Calculated properties

1. Au3BiSe4 [C2/m], on the lattice of Ag3BiSe4: PET-OMAD-S (machine-learned potential) lowest optical phonon frequency at Γ (imaginary shown as negative) -94.20 cm-1
2. BaN2Pu [P63/mmc]: r2SCAN meta-GGA αs (opaque sample) 69 %, luminous transmittance T_lum for a 10 nm thin film 57 %, spectral width of the indefinite-permittivity range 0.00 eV, average imaginary part of the interband relative permittivity (800–2500 nm) 5.8
3. NaMgNiAtO6 [P312]: r²SCAN+U magnetization M 0.00 μ_B/atom
4. Nb3O24P6Sn [R3]: r2SCAN meta-GGA shear modulus G 35.9 GPa, Young modulus 91.1 GPa, Poisson's ratio (μ) 0.27, mass density 3.31 g/cm^3, incompressibility K 62.2 GPa, universal anisotropic index 1.4
5. LaPdGa [Pnma], neutral Pd vacancy, Pd-rich: r2SCAN meta-GGA E_f (unrelaxed) 2.31 eV, ΔM_net 0.0 Bohr magnetons
6. kotoite-type B2Mg3O6, magnesium vacancy (V_Mg), site 2a at 0 0 0: r²SCAN with HSE06 band edges (2-/-) level relative to the valence band maximum 2.92 eV, (2-/-) level's depth below the conduction band minimum 4.35 eV
7. Ba3GaPt3 [P-1], barium-site lanthanum (La_Ba) (next to 2 Ga and 6 Pt), 1 in 12: r2SCAN meta-GGA substitution energy E_sub -0.56 eV
8. AuGa3Mg3Pd2 [P-62m], magnesium-site copper (Cu_Mg), 1 in 9: HSE03 mean density of states in a window of roughly ±0.4 eV centred on EF 0.284 states/eV per atom
9. VRh7 [P-6m2]: SevenNet-l3i5 (machine-learned potential) (remark: without LO-TO splitting) highest optical phonon frequency at Γ 239 cm-1
10. aluminum phosphide/GaAs0.25P0.75 interface, coherently strained to (001)-oriented GaP: HSE06 with spin–orbit coupling conduction band offset ΔEc (positive if lower in AlP) 0.599 eV, valence band offset ΔEv (positive if lower in GaAs0.25P0.75) -0.816 eV, calculated band gap Eg of AlP 2.204 eV, calculated band gap Eg of GaAs0.25P0.75 1.987 eV
11. CuSiY [P-6m2]: r2SCAN meta-GGA shear modulus G 58.7 GPa, Young modulus 148 GPa, Poisson's ratio (μ) 0.26, mass density 5.31 g/cm^3, incompressibility K 100 GPa, universal anisotropic index 0.14
12. BeF6Na2Sn [P1]: r2SCAN meta-GGA energy above the ground-state hull 49 meV atom⁻¹, E_coh 4.40 eV/atom, mass density 3.44 g/cm^3, formation energy per atom including spin-orbit coupling -2.952 eV/atom